Simulation summary

HfMoO$_{4}$ in P2$_{1}$, #4 was studied in r²SCAN, where its conventional cell volume (12 atoms) equals 130.6 Å³.

Within r²SCAN, NaSiH3 in R3m is found to have a cell volume V (hexagonal axes, Z = 3) of 216.9 Å³ and a volume per atom of 14.46 Å³.

RaCl$_{2}$·H$_{2}$O in Pnma, #62 was studied in r²SCAN, where its conventional cell volume (Z = 4) equals 484.8 Å³.

Within PET-MAD-S 1.6+D3(BJ) (machine-learned potential), S$_{3}$SeW$_{2}$ in R3m, #160 is found to have a cell volume (hexagonal axes, 18 atoms) of 332.4 Å³.

Within MACE-MPA-0 (machine-learned potential), BaS$_{6}$Sn$_{2}$Sr in Imm2, #44 is found to have a volume of the conventional unit cell of 508.0 Å³ and a number of formula units Z of 2.

Within r²SCAN, As$_{2}$BiLa$_{6}$P$_{2}$Sb in C2/m, #12 is found to have a unit cell volume (Z = 2) of 750.4 Å³ and a volume per atom of 31.27 Å³.

Within HSE06, AsLi$_{2}$Mg$_{2}$Sb in P4mm, #99 is found to have a conventional cell volume of 132.8 Å³ and a number of atoms in the cell of 6.

NaBaZrBiO6 in P42/mmc was studied in MACE-MPA-0+D3(BJ) (machine-learned potential), where its volume of the conventional unit cell equals 297.2 Å³ and its number of formula units Z equals 2.

Within PBEsol, AgAlSnO4 in I-4 is found to have a unit cell volume of 657.2 Å³, a number of formula units Z of 6 and a volume per atom of 15.65 Å³.

ZnI2O6 in P21 was studied in PBEsol, where its unit cell volume equals 256.2 Å³, its number of formula units Z equals 2 and its volume per atom equals 14.24 Å³.

Within PET-MAD-S 1.6 (machine-learned potential), Mo$_{2}$PtTa in Ama2, #40 is found to have a conventional cell volume (16 atoms) of 256.1 Å³.

Within r2SCAN+rVV10, NbI3 in P63/mcm is found to have a cell volume of 291.0 Å³ and a number of atoms in the cell of 8.

AlNi$_{2}$ in I4/mcm, #140 was studied in r²SCAN, where its unit cell volume equals 142.8 Å³, its number of formula units Z equals 4 and its volume per atom equals 11.90 Å³.

AsGaIn$_{2}$Sb$_{2}$ in Pmn2$_{1}$, #31 was studied in PBEsol, where its unit-cell volume equals 364.4 Å³ and its number of formula units Z equals 2.

EuGeLi$_{2}$S$_{4}$ in I$\bar{4}$2m, #121 was studied in r²SCAN, where its unit cell volume equals 328.8 Å³ and its number of formula units Z equals 2.

wurtzite InP in P6$_{3}$mc, #186 was studied in BLYP+D3, where its volume of the unit cell (Z = 2) equals 109.1 Å³.